chalcopyrite ZnSiAs2 in I-42d; DFT-r2SCAN; conventional cell volume (16 atoms) 343.4 Å³
germanium oxide in I-4m2, tetragonal; r2SCAN+rVV10; conventional cell volume (24 atoms) 399.4 Å³; volume per atom 16.64 Å³
ordered Cd0.6Hg0.4Se0.2Te0.8 in R3m, rhombohedral; SevenNet-0 (machine-learned potential); conventional cell volume (hexagonal axes, 30 atoms) 1061 Å³; volume per atom 35.35 Å³
Sn2BiSbSe6 in R3; PET-OMAD-S+D3(BJ) (machine-learned potential); conventional cell volume (hexagonal axes, Z = 3) 779.3 Å³
CoNb3Se6 in P6322; DFT-r2SCAN; conventional cell volume (20 atoms) 399.6 Å³
zinc metaarsenite in P4_2/mbc, tetragonal; DFT-r2SCAN; conventional cell volume 399.6 Å³; number of formula units Z 4; volume per atom 14.27 Å³
Hf2S3 in R-3, rhombohedral; DFT-r2SCAN; conventional cell volume (hexagonal axes, Z = 6) 608.4 Å³; volume per atom 20.28 Å³
Ta4ReWMn2 in Pmm2, orthorhombic; DFT-r2SCAN; conventional cell volume 123.1 Å³; number of atoms in the cell 8